formula & symmetry & method & result \\
\hline
ScRhF₆ & R3̄ & r2SCAN & average Sc Bader charge 2.27 e; average Rh Bader charge 1.76 e; average F Bader charge -0.67 e \\
C₄H₆HgN₈ & I4₁/a & r2SCAN+rVV10 & average Hg Bader charge 1.02 e; average C Bader charge 0.55 e; average N Bader charge -0.45 e; average H Bader charge 0.07 e \\
YIn₃Te₆ & P2₁/m & r2SCAN+rVV10 & average Y Bader charge 1.81 e; average In Bader charge 0.91 e; average Te Bader charge -0.76 e \\
Ta₅Nb₄Sn₂ & P1̄ & r2SCAN & average Ta Bader charge 0.07 e; average Nb Bader charge 0.23 e; average Sn Bader charge -0.63 e \\
ScCoAs & P6̄2m & r2SCAN & average Sc Bader charge 1.55 e; average Co Bader charge -0.19 e; average As Bader charge -1.35 e \\
C13H18BrClO3 & P21 & r2SCAN+rVV10 & average C Bader charge 0.24 e; average H Bader charge 0.05 e; average O Bader charge -1.16 e; average Br Bader charge -0.19 e; average Cl Bader charge -0.33 e \\
Ni8Ge2Si & C2/m & r2SCAN & average Ni Bader charge -0.10 e; average Ge Bader charge 0.16 e; average Si Bader charge 0.47 e \\
C₁₆H₂₈N₂NiO₁₀S₄ & P1̄ & r2SCAN+rVV10 & average N Bader charge -1.13 e; average H Bader charge 0.24 e; average Ni Bader charge 0.58 e; average C Bader charge 0.48 e; average O Bader charge -1.23 e; average S Bader charge -0.11 e \\
YRhPdSn & F-43m & r2SCAN & average Y Bader charge 1.69 e; average Rh Bader charge -1.03 e; average Pd Bader charge -0.81 e; average Sn Bader charge 0.16 e \\
Pd₂Cu₂AgAu₂ & C2/m & r2SCAN & average Pd Bader charge -0.10 e; average Cu Bader charge 0.32 e; average Ag Bader charge 0.16 e; average Au Bader charge -0.30 e \\
Zr₄FeZn₃ & P4/mmm & r2SCAN & average Zr Bader charge 1.16 e; average Fe Bader charge -1.32 e; average Zn Bader charge -1.10 e \\
SrBrCl & P2₁/m & r2SCAN+rVV10 & average Sr Bader charge 1.62 e; average Br Bader charge -0.80 e; average Cl Bader charge -0.82 e \\
MnFeCo6 & Amm2 & r2SCAN & average Mn Bader charge 0.46 e; average Fe Bader charge 0.25 e; average Co Bader charge -0.12 e \\
Ba₂Pt₄Sn₃Bi & P4̄m2 & r2SCAN & average Ba Bader charge 1.32 e; average Pt Bader charge -1.13 e; average Sn Bader charge 0.52 e; average Bi Bader charge 0.29 e \\
ScIrGa₂ & P2₁/m & r2SCAN & average Sc Bader charge 1.64 e; average Ir Bader charge -1.76 e; average Ga Bader charge 0.06 e \\
CeAuCd & P6̄2m & r2SCAN & average Ce Bader charge 1.49 e; average Au Bader charge -1.35 e; average Cd Bader charge -0.13 e \\
Hf₂PdGe₂ & C2/m & r2SCAN & average Hf Bader charge 1.47 e; average Pd Bader charge -0.95 e; average Ge Bader charge -1.00 e \\
C₂₆H₂₀N₂O₂S₄ & P1̄ & r2SCAN+rVV10 & average C Bader charge 0.10 e; average H Bader charge 0.05 e; average O Bader charge -1.18 e; average N Bader charge -1.28 e; average S Bader charge 0.30 e \\
C₁₀H₆Te₂ & P1̄ & r2SCAN+rVV10 & average C Bader charge -0.17 e; average H Bader charge 0.08 e; average Te Bader charge 0.63 e \\
Hf₂TaZn & P4/mmm & r2SCAN & average Hf Bader charge 0.98 e; average Ta Bader charge -0.86 e; average Zn Bader charge -1.11 e \\
K2LiIn3I6 & C2/m & r2SCAN+rVV10 & average K Bader charge 0.82 e; average Li Bader charge 0.92 e; average In Bader charge 0.63 e; average I Bader charge -0.74 e \\
Sr₂Rh₃CuZn₄ & P4̄m2 & r2SCAN & average Sr Bader charge 1.38 e; average Rh Bader charge -0.94 e; average Cu Bader charge -0.19 e; average Zn Bader charge 0.06 e \\
Sc₈ZrN₆ & R3̄ & r2SCAN & average Sc Bader charge 1.50 e; average Zr Bader charge 1.97 e; average N Bader charge -2.00 e \\
Zr₆IrZn₃ & P2₁/m & r2SCAN & average Zr Bader charge 0.96 e; average Ir Bader charge -2.35 e; average Zn Bader charge -1.14 e \\